DFT results

With r²SCAN, we obtain for monoclinic Gd1 N4 Nb1 Si1 in #14 a unit-cell volume (28 atoms) of 361.8 Å³.